Task: estimate the r²SCAN result for Ta$_3$Mn$_2$Ru (P4/mmm).
Answer: energy above hull 10 meV/atom, cohesive energy 6.33 eV/atom, states at Fermi level 0.35 per eV per atom, unenhanced Sommerfeld coefficient 4.92 mJ/(mol K²), density 14.25 g/cm³ and formation energy with spin-orbit coupling -0.239 eV/atom